When C16H16N2O3S in P-1 is calculated with r2SCAN+rVV10 shifted to the HSE06 gap, the long-wavelength refractive index is 1.84, the clamped-ion dielectric permittivity ε(∞) is 3.38, the real part of the complex refractive index at 589 nm is 1.91, the double refraction at long wavelengths is 0.386, the birefringence at a wavelength of 589 nm is 0.466 and the Abbe number (νd) is 13.
When Cs2VAt5 in Fmm2 is calculated with r2SCAN+rVV10, the shortest V–At bond length is 2.66 Å and the shortest Cs–At bond length is 3.97 Å.
When a (10-1) slab of La7LuTa8O8N16 in Cm is calculated with DFT (r2SCAN), the specific surface energy is 1.52 J m-2.
When Nd3SnN in Pm-3m is calculated with DFT (PBEsol), the density of states N(E) averaged over approximately EF ± 0.2 eV is 5.254 states/eV per atom, the spin polarization near the Fermi level is 97.49 % and the largest local magnetic moment (spin contribution) is 3.156 Bohr magnetons.
When Zr2N2Te in P6_3/mmc (ε_biax = +1% in the (0001) plane) is calculated with PET-MAD-S 1.6 (machine-learned potential), the minimum optical phonon frequency ω_min at the Γ point (imaginary modes negative) is 62.80 cm⁻¹.
We ran DFT (r2SCAN) on CaRu2Zn2C in P4/mmm and found that its magnitude of e²qQ/h at the Ru site is 128 MHz, its highest-frequency Ru NQR line is 38.2 MHz, its Vzz(Zn) is -5.01 ×10²¹ V/m², its (Vxx − Vyy)/Vzz at the Zn site is 0.00, its magnitude of e²qQ/h at the Zn site is 14.8 MHz and its highest-frequency Zn NQR line is 4.43 MHz.
We ran DFT (PBEsol) on KCuC2 in P4/mmm and found that its average electron effective mass is 0.53 mₑ.
We ran DFT (r2SCAN) on NaTl2IrO6 in R3 and found that its atomic volume is 13.1 Å3/atom.